First-principles data

* V<sub>2</sub>Ta<sub>2</sub>TiB<sub>6</sub> [No. 65]: r²SCAN energy above the convex hull 31 meV per atom, cohesive energy per atom 7.03 eV per atom, density of states at the Fermi level 0.20 per eV per atom, bare linear specific-heat coefficient γ<sub>b</sub> 5.2 mJ/(mol K²), mass density 8.96 g cm⁻³, E<sub>form</sub> (SOC) -0.929 eV per atom
* ZnInBi [F-43m]: r2SCAN+rVV10 energy above the convex hull 110 meV per atom, cohesive energy per atom 2.21 eV per atom, density of states at the Fermi level 0.11 per eV per atom, bare linear specific-heat coefficient γ<sub>b</sub> 0.81 mJ/(mol K²), mass density 8.23 g cm⁻³, E<sub>form</sub> (SOC) 0.099 eV per atom
* Al<sub>4</sub>CoSr [No. 51]: r²SCAN energy above the convex hull 26 meV per atom, cohesive energy per atom 3.84 eV per atom, density of states at the Fermi level 0.36 per eV per atom, bare linear specific-heat coefficient γ<sub>b</sub> 5.04 mJ/(mol K²), mass density 3.74 g cm⁻³
* rock-salt gadolinium nitride (GdN): r²SCAN energy above the convex hull 0.0 meV per atom, cohesive energy per atom 6.18 eV per atom, density of states at the Fermi level 0.03 per eV per atom, bare linear specific-heat coefficient γ<sub>b</sub> 0.14 mJ/(mol K²), mass density 9.24 g cm⁻³ [lab value: density 9.1 g/cm³ (cubic, 298 K)]